DFT results

La5Si3 (#193); r2SCAN meta-GGA; crystal density: 5.36 g/cm³; signed distance to the hull of all other phases (positive above): 30 meV per atom; cohesion energy: 4.86 eV/atom; density of states at the Fermi energy: 0.69 per eV per atom [experimental value: La5Si3 (I4/mcm): density = 5.828 g/cm³ (X-ray)]
GaSn2O3(BO3) (#7); r2SCAN+rVV10; crystal density: 5.97 g/cm³; cohesion energy: 5.35 eV/atom
Bi2CuFeO6 (#146); r2SCAN+U; crystal density: 8.69 g/cm³; signed distance to the hull of all other phases (positive above): 64 meV per atom
Ti3Ru2In3 (#189); r2SCAN meta-GGA; crystal density: 8.145 g/cm³; ⟨dNN⟩: 2.730 Å; cell parameter a: 7.264 Å; unit-cell parameter c: 3.079 Å; average nearest-neighbor distance at the 12-coordinate Ti site: 2.913 Å
double perovskite lanthanum magnesium titanate; r2SCAN meta-GGA; crystal density: 6.07 g/cm³; signed distance to the hull of all other phases (positive above): -29 meV per atom; cohesion energy: 6.69 eV/atom
Nb3SeS3 (#11); r2SCAN+rVV10; crystal density: 5.46 g/cm³; signed distance to the hull of all other phases (positive above): -3 meV per atom; cohesion energy: 5.83 eV/atom; density of states at the Fermi energy: 0.42 per eV per atom
CaAl2TiO6 (#148); r2SCAN meta-GGA; crystal density: 3.364 g/cm³; ⟨dNN⟩: 1.925 Å; cell parameter a: 4.951 Å; unit-cell parameter c: 16.59 Å; average nearest-neighbor distance at the 6-coordinate Ca site: 2.377 Å
(N2O)(PF5)7 (#156); r2SCAN+rVV10; crystal density: 2.59 g/cm³; signed distance to the hull of all other phases (positive above): 21 meV per atom; cohesion energy: 4.15 eV/atom
Cu4GeO4 (#54); r2SCAN meta-GGA; crystal density: 6.49 g/cm³; signed distance to the hull of all other phases (positive above): 64 meV per atom; cohesion energy: 4.31 eV/atom
RaCN2 (R-3m); r2SCAN+rVV10; crystal density: 5.07 g/cm³; signed distance to the hull of all other phases (positive above): 19 meV per atom; cohesion energy: 5.61 eV/atom
crednerite CuMnO2; r2SCAN+U; crystal density: 5.39 g/cm³; signed distance to the hull of all other phases (positive above): -28 meV per atom [experimental value: density = 5.49 g/cm³ (crednerite, calculated from cell)]
CeFe4Al8 (I4/mmm); r2SCAN meta-GGA; crystal density: 4.99 g/cm³